Simulation summary

## MgMnTaO6 (P42nm)
HSE06 hybrid DFT results
magnitude of the largest Mn magnetic moment within atomic spheres: 2.54 Bohr magnetons
magnitude of the largest O magnetic moment within atomic spheres: 0.34 Bohr magnetons

## Ca3Cu3P4O16 (P2_1/c)
HSE06 hybrid DFT results
magnitude of the largest Cu magnetic moment within atomic spheres: 0.78 Bohr magnetons

## V4Rb2O9 (P4_2/m)
HSE06 hybrid DFT results
magnitude of the largest V magnetic moment within atomic spheres: 0.69 Bohr magnetons

## Ti8O15 (P1)
HSE06 hybrid DFT results
magnitude of the largest Ti magnetic moment within atomic spheres: 0.61 Bohr magnetons

## Sr2CoMoO6 (P-1)
HSE06 hybrid DFT results
magnitude of the largest Co magnetic moment within atomic spheres: 2.63 Bohr magnetons

## Fe2NaFrCl8 (C2/m)
HSE06 hybrid DFT results
magnitude of the largest Fe magnetic moment within atomic spheres: 3.94 Bohr magnetons
magnitude of the largest Cl magnetic moment within atomic spheres: 0.15 Bohr magnetons

## CuZnP2O7 (P21/c)
HSE06 hybrid DFT results
magnitude of the largest Cu magnetic moment within atomic spheres: 0.79 Bohr magnetons

## ZnNiF4 (Cmmm)
HSE06 hybrid DFT results
magnitude of the largest Ni magnetic moment within atomic spheres: 1.76 Bohr magnetons

## AuF3 (R-3c)
HSE06 hybrid DFT results
magnitude of the largest Au magnetic moment within atomic spheres: 0.85 Bohr magnetons

## NbCrO4 (I4_1md)
HSE06 hybrid DFT results
magnitude of the largest Cr magnetic moment within atomic spheres: 2.44 Bohr magnetons

## Cu2As2O7 (C2/c)
HSE06 hybrid DFT results
magnitude of the largest Cu magnetic moment within atomic spheres: 0.78 Bohr magnetons

## KLi6ZrO6 (R-3m)
HSE06 hybrid DFT results
magnitude of the largest O magnetic moment within atomic spheres: 0.17 Bohr magnetons